Simulation summary

1. (0 0 1)-oriented BaCu2P4 surface (Fddd, No. 70), a half layer of Ba termination above 2 P: DFT (r2SCAN) surface energy 0.84 J/m2
2. Zr3Mn4Ge4 (Immm): DFT (r2SCAN) electrons per atom (filled shells, Zr 4d) 3.2, band centre from the Fermi level (filled shells, Zr 4d) -2.33 eV, electrons per atom (filled shells, Mn 3d) 5.7, band centre from the Fermi level (filled shells, Mn 3d) -2.92 eV, electrons per atom (filled shells, Ge 4s) 1.4, band centre from the Fermi level (filled shells, Ge 4s) -9.56 eV
3. Ca5Ni4 (C2/m, No. 12): DFT (r2SCAN) interband ε2 (0.5 eV) 47, interband ε2 (0.75 eV) 30, interband ε2 (1 eV) 25, interband ε2 (1.25 eV) 22, interband ε2 (1.5 eV) 18, interband ε2 (2 eV) 15
4. Y2Rh3Ir (R-3m): DFT (r2SCAN) bulk modulus 179 GPa
5. O8SnSr6 (Fm-3m, No. 225), native tin interstitial (Sn(i)): hybrid DFT (HSE06) (remark: further charges may be stable) transition level above valence band (+4/+3) 1.55 eV, transition level below conduction band (+4/+3) 2.42 eV, transition level above valence band (+3/+2) 1.61 eV, transition level below conduction band (+3/+2) 2.36 eV, transition level above valence band (+2/0) 3.56 eV, transition level below conduction band (+2/0) 0.41 eV
6. Ga2InP3 (Cmc21, No. 36), (100) biaxial strain, ε = +2.4%: mBJ calculated band gap 1.78 eV
7. benitoite-type CaKO9P3, electron carriers: r2SCAN with spin–orbit coupling Seebeck coefficient at 600 K (doping 1e+18 per cm³) -504 μV/K, Seebeck coefficient at 600 K (doping 1e+19 per cm³) -308 μV/K, Seebeck coefficient at 600 K (doping 1e+20 per cm³) -134 μV/K
8. BiF6NO2 (Cmmm, No. 65): rev-vdW-DF2 formation energy -1.39 eV/atom
9. COSe (R3m, No. 160), in the unit cell of COS: SevenNet-l3i5+D3(BJ) (machine-learned potential) bulk modulus 11 GPa
10. GeMoPt2Si2 (Pmc21, No. 26): DFT (r2SCAN) volume 15.2 Å³/atom
11. BaSiN2 (010) [Cmce] with a KF (100) [Fm-3m] overlayer: r2SCAN+rVV10 with HSE06 band edges valence offset (film less substrate) -5.40 eV, conduction offset (film less substrate) -1.14 eV
12. Y8Sn5P (I-4): DFT (r2SCAN) log moment slope with log volume 2.15, hydrostatic bulk modulus 64.3 GPa
13. CrCo5Ga4 (P4/mmm): DFT (r2SCAN) volume 11.6 Å³/atom
14. Ag3Bi4S8 (C2/m): DFT (r2SCAN) states at the Fermi level 0.30 per eV per atom
15. GaGeNi (P4/nmm, No. 129): DFT (r2SCAN) phonon-limited resistivity at 300 K 18.2 μΩ cm
16. (0 1 0)-oriented PdSe2Tl2 surface (Pbam, No. 55): DFT (r2SCAN) surface energy 0.23 J/m2